First-principles data

C2NZr3 (I4/mmm, No. 139) / PET-OMAD-S (machine-learned potential) / lowest optical phonon at the zone centre (negative if imaginary) 175.6 cm⁻¹ / mean linear thermal expansion coefficient at 300 K 5.839 10⁻⁶/K / mean Grüneisen parameter at 300 K 1.548 / heat capacity at constant pressure at 300 K 114.96 J/(mol K) / entropy at 298.15 K 106.08 J/(mol K)
intermetallic Ca2Ru2Zn15 (R-3m, No. 166) / DFT-r2SCAN / energy above hull 46 meV/atom / cohesive energy 2.23 eV/atom / states at Fermi level 0.37 per eV per atom / unenhanced Sommerfeld coefficient 16.5 mJ/(mol K²) / density 7.08 g/cm³